At the DFT (r2SCAN) level, HfFeRuSn [F-43m, No. 216] shows a volume dependence of the magnetic moment, ∂ln m/∂ln V of 6.99 and a bulk modulus of 175 GPa.